First-principles data

[r2SCAN] TiNi9Si2 (P4/mmm): total magnetic moment = 0.00 μB per formula unit
[PBE+rVV10L] λ-MnO2 (remark: other calculations of this phase find no net moment): total magnetic moment = 3.0 μB per formula unit
[r2SCANh] Pb8Zr4Ti3SnO24 (I4mm): total magnetic moment = 0.00 μB per formula unit
[r2SCAN] LaSnGe (Cmcm): total magnetic moment = 0.00 μB per formula unit